Mn5FeSn2 (Amm2) was studied in MACE-MPA-0 (machine-learned potential), where its conventional cell volume equals 226.9 Å³ and its number of atoms in the cell equals 16.
Co4AuSe8 (F-43m) was studied in r²SCAN, where its conventional cell volume (Z = 4) equals 1018 Å³.
Within r²SCAN, PbSnCd2Se4 (R3m) is found to have a conventional cell volume (hexagonal axes, Z = 3) of 614.3 Å³.
Within r²SCAN, AgAl2B6 (P6/mmm) is found to have a unit cell volume of 82.53 Å³ and a number of atoms in the cell of 9.
Al4AsP3 (P-43m) was studied in PET-MAD-S 1.6+D3(BJ) (machine-learned potential), where its unit cell volume equals 166.3 Å³ and its number of formula units Z equals 1.
FeCoSi (Pnma) was studied in r²SCAN, where its unit cell volume equals 132.4 Å³ and its number of atoms in the cell equals 12.
Within TPSS, InGaN2 (R-3m) is found to have a volume of the conventional unit cell (hexagonal axes) of 134.7 Å³ and a number of formula units Z of 3.
Within MEAM (force field), Ag8Cu (P-31m) is found to have a unit-cell volume (9 atoms) of 146.5 Å³.
NbWO5 (Amm2) was studied in PBEsol, where its unit cell volume equals 188.5 Å³ and its number of formula units Z equals 2.
Within PBEsol, PtAu (P-6m2) is found to have a conventional cell volume of 32.11 Å³, a number of atoms in the cell of 2 and a volume per atom of 16.06 Å³.
Cu2NiSn (Fm-3m) was studied in PET-OMat (a learned potential that was trained on PBE), at its own relaxed structure and not DFT's, where its volume of the unit cell (Z = 4) equals 222.4 Å³.
Within r²SCAN+rVV10, K2HgSnSe4 (I-42m) is found to have a cell volume of 449.3 Å³ and a number of formula units Z of 2.
Within PBEsol, PbSi3Ge4 (P3m1) is found to have a conventional cell volume (Z = 1) of 188.3 Å³.
CdIn2 (C2/m) was studied in PET-OMAD-S (machine-learned potential) (remark: doubtful: it relaxed to a cell whose proportions differ from the given one's by over 8%), where its volume of the conventional unit cell (6 atoms) equals 145.3 Å³.
NaCl-type ScSe was studied in r²SCAN+rVV10, where its unit cell volume (8 atoms) equals 161.0 Å³.
La2RhAgC (P4/mmm) was studied in r²SCAN, where its conventional cell volume (5 atoms) equals 112.1 Å³.
Within r²SCAN, Pt2Au (I4/mmm) is found to have a volume of the conventional unit cell of 95.91 Å³ and a number of atoms in the cell of 6.
Within HSE06, C7Ge4Si (P3m1) is found to have a unit-cell volume (12 atoms) of 133.5 Å³.
Within r²SCAN, RbSi6C6H12I (P21/m) is found to have a unit-cell volume of 728.0 Å³ and a number of atoms in the cell of 52.
K3Mo4O12 (Im-3m) was studied in r²SCAN, where its cell volume (38 atoms) equals 469.3 Å³.
Within r²SCAN+rVV10, Cs2Pt3S4 (Fmmm) is found to have a cell volume of 943.2 Å³ and a number of formula units Z of 4.
Within PBEsol, NiZn5O6 (P3m1) is found to have a unit cell volume of 140.6 Å³, a number of atoms in the cell of 12 and a volume per atom of 11.71 Å³.
rock salt ZnO was studied in RPBE, where its volume of the conventional unit cell equals 84.19 Å³ and its number of atoms in the cell equals 8.
Ga2Al5P7 (R3m) was studied in GFN1-xTB (tight binding), where its unit-cell volume (hexagonal axes, Z = 3) equals 911.5 Å³.